| formula | symmetry | functional | result |
|---|---|---|---|
| LuTaN2O | Pmc21, #26 | DFT-r2SCAN | cell volume V 124.0 Å³; number of atoms in the cell 10; volume per atom 12.40 Å³ |
| Ac5SbSe4 | I4/mmm, #139 | r2SCAN+rVV10 | volume of the unit cell (20 atoms) 654.4 Å³ |
| Pt2CrSe2 | P2/c, #13 | r2SCAN+rVV10 | unit cell volume (10 atoms) 199.4 Å³ |
| Rb3ClIBr | Imm2, #44 | DFT-PBEsol | cell volume (12 atoms) 494.4 Å³ |
| LiMgIn2 | P4/mmm, #123 | DFT-r2SCAN | unit-cell volume 85.60 Å³; number of atoms in the cell 4 |
| Sr3LaAg4 | R-3m, #166 | DFT-r2SCAN | unit-cell volume (hexagonal axes) 695.9 Å³; number of atoms in the cell 24; volume per atom 29.00 Å³ |
| ZrHg2Sb | I-4m2, #119 | DFT (LDA) | conventional cell volume 168.8 Å³; number of atoms in the cell 8 |
| Ti5NbIr6 | Immm | r2SCAN+rVV10 | unit cell volume 356.7 Å³; number of formula units Z 2 |
| RhNiAl2 | Pmma | PET-OMat-S (machine-learned potential) | unit cell volume 102.8 Å³; number of formula units Z 2 |
| BaSrLi2P2 | P-3m1 | MACE-MPA-0 (machine-learned potential) | cell volume V 143.8 Å³; number of atoms in the cell 6 |
| TiGeMoS4 | P1 | r2SCAN+rVV10 | volume of the conventional unit cell (Z = 9) 1206 Å³ |
| InAlO3 | R3c, #161 | DFT-r2SCAN | cell volume V (hexagonal axes) 305.2 Å³; number of formula units Z 6 |
| Li2Sn3GeTe6 | C2/m, #12 | DFT-PBEsol | unit cell volume 649.0 Å³; number of atoms in the cell 24 |
| α-PbO | P4/nmm, #129 | PBEsol+D3(BJ) | volume of the unit cell 73.90 Å³; number of formula units Z 2; volume per atom 18.47 Å³ |
| Cs2Li3In3O7 | P31m, #157 | DFT-r2SCAN | cell volume V (Z = 1) 211.2 Å³; volume per atom 14.08 Å³ |
| LaRuIn5 | P4/mmm | DFT-PBEsol | unit-cell volume (7 atoms) 164.7 Å³; volume per atom 23.53 Å³ |